DFT results

1. Ca3In3Al [C2/m]: DFT (r2SCAN) unit cell volume (28 atoms) 796.9 Å³
2. tetragonal Au4Sc3 [#139]: hybrid DFT (HSE06) unit cell volume 272.8 Å³, number of formula units Z 2
3. orthorhombic Sn15Cu48Cr [#42]: DFT (r2SCAN) unit cell volume 3574 Å³, number of atoms in the cell 256, volume per atom 13.96 Å³
4. tetragonal PdRhMg4 [#123]: SCAN+rVV10 unit cell volume (6 atoms) 101.3 Å³
5. TiMoCu2 [P4mm]: optB88-vdW unit cell volume (4 atoms) 56.50 Å³, volume per atom 14.12 Å³
6. trigonal MoWSTe3 [#156]: rev-vdW-DF2 unit cell volume 139.7 Å³, number of atoms in the cell 6
7. delta-NbN: revPBE unit cell volume 87.70 Å³, number of formula units Z 4
8. rhombohedral Ga3InP4 [#160]: GFN1-xTB (tight binding) unit cell volume (hexagonal axes) 555.6 Å³, number of formula units Z 3